DFT results

linear response in r²SCAN gives NbMoN (space group I4_1md) (spin-orbit: if heavy) a λe-ph of 0.47.

linear response in r²SCAN predicts that Sc4CS2 (space group Cmmm) has a λe-ph of 0.26.

linear response in r²SCAN gives ZrRh (space group Cmcm) a λe-ph of 0.55.

linear response in r²SCAN gives TaV2C (space group Cmcm) a λe-ph of 0.32.

linear response in r²SCAN predicts that ScPd2Si (space group Cmcm) has a λe-ph of 0.34.

linear response in PBEsol gives CaTi2N3 (space group P-3m1) a λe-ph of 0.64.

linear response in PBEsol gives NiP3 (space group Im-3) a λe-ph of 0.45.